DFT results

monoclinic Mn2Al5 intermetallic in C2/m, no. 12 / r²SCAN / unit cell volume: 203.6 Å³ / number of atoms in the cell: 14
orthorhombic Fe2Co5 intermetallic in Immm, no. 71 / EAM (force field) / unit cell volume (Z = 2): 157.4 Å³ / volume per atom: 11.24 Å³
orthorhombic yttrium iridium silicide (Y2IrSi) in Amm2, no. 38 / HISS / volume of the unit cell (Z = 2): 175.8 Å³ / volume per atom: 21.98 Å³
Sn3Zn3As4 in P-42m / PBE (remark: doubtful: it relaxed to a cell whose proportions differ from the given one's by over 8%) / unit cell volume (10 atoms): 265.7 Å³